Calculations on fergusonite YNbO$_4$ with r²SCAN with HSE06 band edges (remark: only lower bounds) yield a p-type doping limit above the VBM of 1.26 eV and an E$_C$ − E$_F$ at the n-type dopability limit of 0.42 eV.
Calculations on ternary skutterudite Rh2Ge3Se3 in R-3 with r²SCAN with HSE06 band edges yield a p-type doping limit above the VBM of -0.98 eV and an E$_C$ − E$_F$ at the n-type dopability limit of 0.21 eV.